At the MEAM (force field) level, monoclinic MnFe2Ni3 (C2/m) shows a unit cell volume (Z = 2) of 138.3 Å³ and a volume per atom of 11.53 Å³.